Calculated properties

With rigid-ion Morse (force field), we obtain for ZnGeO3 (C2/m) a unit-cell volume of 216.1 Å³, a number of formula units Z of 4 and a volume per atom of 10.81 Å³.

With r2SCAN+rVV10, we obtain for NbI₂Cl₃ (Pmmn) a unit-cell volume of 436.8 Å³ and a number of formula units Z of 2.

Calculations on MgCd4Zn3Te8 (P3m1) with DFT (r2SCAN) yield a unit-cell volume of 520.4 Å³ and a number of formula units Z of 1.

Calculations on FeScSe3 (P-1) with r2SCAN+rVV10 yield a unit-cell volume (Z = 16) of 1918 Å³.

Calculations on Li₄Y₃GaSe₈ (R3m) with DFT-PBE yield a unit-cell volume (hexagonal axes, Z = 3) of 1364 Å³.

With vdW-DF-cx, we obtain for Zn₂SeTe (Pmmm) a unit-cell volume of 83.75 Å³ and a number of atoms in the cell of 4.

Calculations on SrAsH (R3m) with hybrid DFT (HSE06) yield a unit-cell volume (hexagonal axes) of 201.2 Å³ and a number of atoms in the cell of 9.

With DFT (r2SCAN), we obtain for Sc₂Zr₃Co₂ (P1̄) a unit-cell volume (Z = 1) of 137.0 Å³.

With r2SCAN+rVV10, we obtain for Cs₂InCl₄ (C2/m) a unit-cell volume of 1007 Å³ and a number of atoms in the cell of 28.

With DFT (r2SCAN), we obtain for Nb₄BeSi (P4/mcc) a unit-cell volume of 187.0 Å³ and a number of atoms in the cell of 12.

Calculations on L12 FePd₃ (Pm3̄m) with DFT-PBE yield a unit-cell volume (4 atoms) of 58.78 Å³.

With DFT (r2SCAN), we obtain for FePd₇ (I4/mmm) a unit-cell volume (16 atoms) of 234.6 Å³ and a volume per atom of 14.66 Å³.